First-principles data

Compound	Space group	Theory	Result
SrPt2Ga5	Immm, orthorhombic	r2SCAN meta-GGA	nearest neighbours (Pt–Ga) 2.40 Å; nearest neighbours (Sr–Pt) 3.36 Å
Mg3PdAl3Ge2	P-62m	r2SCAN meta-GGA	nearest neighbours (Pd–Al) 2.59 Å; nearest neighbours (Al–Ge) 2.60 Å; nearest neighbours (Mg–Pd) 2.72 Å
MgAgInGa	R3m, rhombohedral	r2SCAN meta-GGA	nearest neighbours (Ag–Ga) 2.69 Å; nearest neighbours (Mg–Ag) 2.84 Å; nearest neighbours (Ag–In) 2.85 Å
La2Ni3InSn4	P-4m2, tetragonal	r2SCAN meta-GGA	nearest neighbours (Ni–Sn) 2.50 Å; nearest neighbours (In–Sn) 2.79 Å; nearest neighbours (La–Sn) 3.37 Å
Rb2PtS2	Cmc21, orthorhombic	r2SCAN+rVV10	nearest neighbours (Pt–S) 2.37 Å; nearest neighbours (Rb–S) 3.24 Å
LaCoN3	P-1, triclinic	r2SCAN meta-GGA	nearest neighbours (N–N) 1.19 Å; nearest neighbours (Co–N) 1.67 Å; nearest neighbours (La–N) 2.47 Å
Nb6W5Fe	Immm, orthorhombic	r2SCAN meta-GGA	nearest neighbours (Nb–Fe) 2.76 Å; nearest neighbours (Nb–W) 2.76 Å
CeScSi3	Cmcm, orthorhombic	r2SCAN meta-GGA	nearest neighbours (Si–Si) 2.32 Å; nearest neighbours (Sc–Si) 2.73 Å; nearest neighbours (Ce–Si) 3.05 Å
Ag3(PO4)2	P-1, triclinic	r2SCAN meta-GGA	nearest neighbours (P–O) 1.51 Å; nearest neighbours (Ag–O) 2.10 Å
Ba2ReO3N	Cmcm, orthorhombic	r2SCAN meta-GGA	nearest neighbours (Re–N) 1.87 Å; nearest neighbours (Re–O) 2.08 Å; nearest neighbours (Ba–O) 2.73 Å
Li2Rh2P	P4/mbm, tetragonal	r2SCAN meta-GGA	nearest neighbours (Rh–P) 2.21 Å; nearest neighbours (Li–Rh) 2.61 Å
K3NpPu3Te8	R-3m, rhombohedral	r2SCAN+rVV10	nearest neighbours (Np–Te) 3.07 Å; nearest neighbours (Pu–Te) 3.14 Å; nearest neighbours (K–Te) 3.50 Å
SnSbP2	R-3m, rhombohedral	r2SCAN meta-GGA	nearest neighbours (Sn–P) 2.79 Å; nearest neighbours (Sb–P) 2.80 Å
Au2Zn2Al	Pmmn, orthorhombic	r2SCAN meta-GGA	nearest neighbours (Au–Zn) 2.58 Å; nearest neighbours (Au–Al) 2.59 Å
Sc3As	I-4, tetragonal	r2SCAN meta-GGA	nearest neighbours (Sc–As) 2.78 Å
RbLiRhCl6	C2, monoclinic	r2SCAN+rVV10	nearest neighbours (Rh–Cl) 2.29 Å; nearest neighbours (Li–Cl) 2.41 Å; nearest neighbours (Rb–Cl) 3.20 Å